DFT results

Calculations on bismuth on the tellurium site (site 1 of 3) in Pb8Se3Te5 in No. 10 (1 in 10) with PET-OMAD-S (machine-learned potential) yield a substitution energy of 1.16 eV.